{"formula": "La₃CuO₅", "sg": "Pnma", "xc": "DFT (r2SCAN)", "total magnetization per formula unit [μ_B]": 0.00}
{"formula": "SrCaS₂", "sg": "P4/mmm", "xc": "r²SCAN+rVV10", "total magnetization per formula unit [μ_B]": 0.00}
{"formula": "cubic Ni₄N", "xc": "DFT (LDA)", "total magnetization per formula unit [μ_B]": 1.13}
{"formula": "Rb₂CaCl₄", "sg": "I4/mmm", "xc": "r²SCAN+rVV10", "total magnetization per formula unit [μ_B]": 0.00}
{"formula": "CsSrSi2NH6F22", "sg": "P1", "xc": "DFT (r2SCAN)", "total magnetization per formula unit [μ_B]": 0.00}
{"formula": "BaAg₂SiTe₄", "sg": "I-42m", "xc": "r²SCAN+rVV10", "total magnetization per formula unit [μ_B]": 0.00}
{"formula": "Mn₃PtNi₂", "sg": "Pmma", "xc": "rSCAN", "remark": "another spin order may be lower", "total magnetization per formula unit [μ_B]": 13.64}
{"formula": "Ir₃As₂P₄", "sg": "P2₁/c", "xc": "DFT (r2SCAN)", "total magnetization per formula unit [μ_B]": 0.00}